DFT results

- VNi5 in Cmmm, orthorhombic, v(V)[0] center, cell size N_atoms = 36: SCAN+rVV10 near-Fermi-level density of states (DOS, window half-width ≈ 0.4 eV) 1.213 states/eV per atom
- Ga2BAlN3As in Pm, monoclinic: PBEsol ΔHf -0.6 eV/atom
- pyrochlore yttrium digermanate in Fd-3m, cubic, O(i) center: r2SCAN with HSE06 band edges zero-phonon line for hole capture in charge state -1 2.76 eV, Franck–Condon relaxation energy on hole trapping by the -1 charge state 1.82 eV, mean energy of the phonons coupled to hole capture by a centre of charge -1 42 meV, Huang–Rhys factor S (lower bound, hole capture, q = -1) 43.6, classical activation barrier to radiationless hole capture at a centre of charge -1 0.12 eV, luminescence band maximum for radiative capture of a hole by the defect with charge -1 0.94 eV
- Mn2CoSn in F-43m, (110) surface, 4.2 Å film: PBEsol+DMFT calculated band gap 0.0 eV
- BaAuScTe2Se in Cmcm, orthorhombic: r2SCAN+rVV10 average volume of barium atoms by Bader partitioning 26.9 Å³, average volume of gold atoms by Bader partitioning 24.2 Å³, average volume of scandium atoms by Bader partitioning 12.0 Å³, average volume of tellurium atoms by Bader partitioning 38.2 Å³, average volume of selenium atoms by Bader partitioning 29.1 Å³
- vanadium(IV) oxyfluoride in Imm2, orthorhombic, ferromagnetic alignment: MVS magnetization M 0.2 Bohr magnetons per atom
- ordered Cd0.75Mg0.25Se0.5Te0.5 in P3m1, trigonal: LDA mh* (harmonic average over directions) 0.219 m_0
- LuHf2NbO8 in I-4, tetragonal: PBEsol (remark: doubtful) mh* (harmonic average over directions) 1.923 m_0
- Sc2Pt2Zn in Immm, orthorhombic: r2SCAN reflectance dip wavelength 400 nm, R at the reflectance dip 37 %
- Cs2PbIBrCl2 in I4mm, tetragonal: r2SCAN+rVV10 mean energy of the filled iodine 5p states measured from the valence band edge -1.10 eV, number of 4p electrons per bromine atom in filled states 5.6, mean energy of the filled bromine 4p states measured from the valence band edge -1.58 eV, number of 3p electrons per chlorine atom in filled states 5.6, mean energy of the filled chlorine 3p states measured from the valence band edge -2.81 eV
- NaMg3(HPO4)2(PO4) in C2/c, monoclinic: HSE06 calculated lowest direct bandgap 7.43 eV, calculated band gap including spin-orbit coupling 7.43 eV
- LuRu in Pm-3m, cubic: r2SCAN reflectance dip wavelength 390 nm, R at the reflectance dip 34 %